Simulation summary

- Au₃ScO₆ (No. 2), Cr substitutional on Sc, equilibrated with the crystal's decomposition phases: r2SCAN with HSE06 band edges formation energy with Fermi level in mid gap 0.81 eV
- CuAl(S₁₋ₓSeₓ)₂ (x = 0.25) (No. 122), random-alloy phase: DFT-r2SCAN energy of formation -0.91 eV per atom